Computed values

## AsF$_{3}$ (Cmcm)
HSE06+D3 results
remark: without LO-TO splitting
ω$_{max}$(Γ): 685 1/cm

## Ti2I3Cl3 (Pm)
r2SCAN+U+rVV10 results
abs(m$_{spin}$) on Ti (SOC): 0.78 μB

## Rb3HoY2Te6 (C2/m)
DFT-HSE06 results
remark: 4f levels left out
theoretical band gap E$_{g}$: 2.0 eV

## Na$_{2}$Pb$_{2}$Ge$_{2}$O$_{7}$ (P$\bar{3}$)
DFT-r2SCAN results
mean Bader charge on sodium atoms: 0.89 e
mean Bader charge on lead atoms: 1.27 e
mean Bader charge on germanium atoms: 2.44 e
mean Bader charge on oxygen atoms: -1.31 e

## ZrCuAl (P$\bar{6}$2m)
DFT-PBEsol results
theoretical band gap E$_{g}$: 0.0 eV

## NH$_{4}$MnAs$_{3}$S$_{6}$ (R3)
DFT-r2SCAN results
upper limit of the phonon spectrum: 3397 1/cm
highest zone-center longitudinal optical phonon frequency: 3395 1/cm
⟨ω$_{ph}$⟩: 619 1/cm
Debye temperature from the first moment of the phonon density of states: 1187 K
maximum phonon gap: 1496 1/cm
energy of zero-point lattice vibrations: 115.1 meV/atom

## Ba$_{3}$CaSn$_{3}$ (Cmcm)
DFT-HSE06 results
theoretical band gap E$_{g}$: 0.0 eV

## Cd4S2SeTe (I-42m)
r2SCAN+rVV10 results
density: 5.33 g/cm^3
energy above the convex hull of competing phases: 24 meV/atom
cohesive energy: 2.76 eV per atom